r2SCAN with HSE06 band edges run on skutterudite IrAs3, silicon on the arsenic site (Si_As) finished: (1−/0) CTL above the VBM = 0.00 eV, (1−/0) CTL below the CBM = 0.75 eV
r2SCAN with HSE06 band edges run on InGa3O6 [P-1], interstitial H finished: (0/1+) CTL above the VBM = 3.73 eV, (0/1+) CTL below the CBM = 0.03 eV
r²SCAN run on zinc-blende ZnSe [F-43m], indium–vacancy defect pair (In_Zn–V_Se) finished: (1+/3+) CTL above the VBM = -0.07 eV, (1−/1+) CTL above the VBM = 1.61 eV
PBE0 run on fluorite CaF2, vacancy–vacancy defect pair (V_Ca–V_F) (remark: the host may rearrange around v_Ca–v_F(+1)) finished: (0/1+) CTL above the VBM = 1.64 eV
DD-RSH-CAM run on HgBeTe2 [I-42d], tellurium-on-mercury antisite (Te_Hg) finished: (2−/1−) CTL above the VBM = 1.57 eV, (2−/1−) CTL below the CBM = 0.56 eV
HSE06 run on glassy In40O60 (at.%), lanthanum on the indium site (La_In), mean over sites (remark: this method failed its lab check; a learned potential made the glass) finished: (0/1+) CTL above the VBM = 0.69 eV, (0/1+) CTL below the CBM = 1.43 eV
DD-RSH-CAM run on 3R-WS2, sulfur-on-tungsten antisite (S_W) finished: (1−/0) CTL above the VBM = 0.82 eV, (1−/0) CTL below the CBM = 0.81 eV, (2−/1−) CTL above the VBM = 1.43 eV, (2−/1−) CTL below the CBM = 0.21 eV
HSE06 run on TiGeO4 [Cmmm], nitrogen on the oxygen site (N_O), site 4h at 0.2 0 0.5 finished: (1−/0) CTL above the VBM = 1.35 eV, (1−/0) CTL below the CBM = 1.55 eV
HSE06 run on Mg2ZnP2 [P3m1], phosphorus-on-zinc antisite (P_Zn) (remark: further charges may be stable) finished: (1+/3+) CTL above the VBM = 0.33 eV, (1+/3+) CTL below the CBM = 1.33 eV, (3−/1+) CTL above the VBM = 0.88 eV, (3−/1+) CTL below the CBM = 0.77 eV
r2SCAN with HSE06 band edges run on Hf3GeO8 [P-43m], germanium-on-hafnium antisite (Ge_Hf) finished: (0/1+) CTL above the VBM = 0.92 eV, (0/1+) CTL below the CBM = 5.18 eV, (2−/0) CTL above the VBM = 3.92 eV, (2−/0) CTL below the CBM = 2.19 eV
HSE06 run on monoclinic CaGa2O4, silicon on the gallium site (Si_Ga), site 4e at 0.29 0.61 0.62 finished: (0/1+) CTL above the VBM = 4.83 eV, (0/1+) CTL below the CBM = 0.05 eV
DD-RSH-CAM run on triclinic Ag2Mo2O7, oxygen vacancy (V_O), site 2i at 0.17 0.05 0.67 (remark: further charges may be stable) finished: (1+/2+) CTL above the VBM = 2.22 eV, (1+/2+) CTL below the CBM = 1.85 eV, (0/1+) CTL above the VBM = 3.31 eV, (0/1+) CTL below the CBM = 0.76 eV
HSE06 run on Sr4Hf3SnO12 [P-1], strontium vacancy (V_Sr), site 2i at 0.5 0.03 0.25 finished: (2+/3+) CTL above the VBM = 0.09 eV, (2+/3+) CTL below the CBM = 5.84 eV, (2−/1−) CTL above the VBM = 0.87 eV, (2−/1−) CTL below the CBM = 5.06 eV
r2SCAN with HSE06 band edges run on Ca2Hf7O16 [R-3], interstitial oxygen (O_i) finished: (1+/2+) CTL above the VBM = 0.29 eV, (1+/2+) CTL below the CBM = 5.69 eV, (0/1+) CTL above the VBM = 0.83 eV, (0/1+) CTL below the CBM = 5.15 eV, (2−/0) CTL above the VBM = 1.68 eV, (2−/0) CTL below the CBM = 4.30 eV
HSE06 run on CsPrS2 [R-3m], interstitial cesium (Cs_i) (remark: 4f levels left out) finished: (0/1+) CTL above the VBM = 2.96 eV, (0/1+) CTL below the CBM = 0.04 eV
DD-RSH-CAM run on NaCl-type CdS, interstitial cadmium (Cd_i) (remark: further charges may be stable) finished: (1+/2+) CTL above the VBM = 1.56 eV, (1+/2+) CTL below the CBM = 0.01 eV, (0/1+) CTL above the VBM = 1.57 eV, (0/1+) CTL below the CBM = 0.00 eV
HSE06 run on monoclinic Bi2O3, oxygen vacancy (V_O), site 4e at 0.28 0.2 0.21 (remark: further charges may be stable) finished: (0/2+) CTL above the VBM = 2.17 eV, (0/2+) CTL below the CBM = 1.20 eV, (2−/0) CTL above the VBM = 2.74 eV, (2−/0) CTL below the CBM = 0.63 eV
DD-RSH-CAM run on UO2Cl2 [Pnma], oxygen vacancy (V_O), site 4c at 0.3 0.25 0.94 (remark: further charges may be stable) finished: (0/1+) CTL above the VBM = 1.65 eV, (0/1+) CTL below the CBM = 3.73 eV
HSE06 run on CaSnO3 [R-3], lanthanum on the calcium site (La_Ca) finished: (0/1+) CTL above the VBM = 4.74 eV, (0/1+) CTL below the CBM = 0.05 eV
DD-RSH-CAM run on Ag3NbS4 [P-43m], Ni on Nb's site finished: (1−/0) CTL above the VBM = 0.81 eV, (1−/0) CTL below the CBM = 2.58 eV, (2−/1−) CTL above the VBM = 2.27 eV, (2−/1−) CTL below the CBM = 1.13 eV, (3−/2−) CTL above the VBM = 2.63 eV, (3−/2−) CTL below the CBM = 0.76 eV
HSE06 run on Sr3P6O6N8 [P-3], C on N's site, site 2d at 1/3 2/3 0.58 (remark: further charges may be stable) finished: (1−/0) CTL above the VBM = 1.21 eV, (1−/0) CTL below the CBM = 4.80 eV
r2SCAN with HSE06 band edges run on zircon-type ScVO4 [I4_1/amd], nitrogen on the oxygen site (N_O) (remark: further charges may be stable) finished: (1+/3+) CTL above the VBM = 1.58 eV, (1+/3+) CTL below the CBM = 2.58 eV
HSE06 run on Cu2MgSiS4 [I-42m], silicon-on-magnesium antisite (Si_Mg) finished: (1+/2+) CTL above the VBM = 0.90 eV, (1+/2+) CTL below the CBM = 2.07 eV, (0/1+) CTL above the VBM = 1.00 eV, (0/1+) CTL below the CBM = 1.98 eV, (1−/0) CTL above the VBM = 2.45 eV, (1−/0) CTL below the CBM = 0.52 eV
HSE06 run on monoclinic As2Se3 [P21/c], F on Se's site, site 4e at 0.13 0.62 0.6 finished: (0/1+) CTL above the VBM = 1.06 eV, (0/1+) CTL below the CBM = 1.01 eV, (1−/0) CTL above the VBM = 1.38 eV, (1−/0) CTL below the CBM = 0.69 eV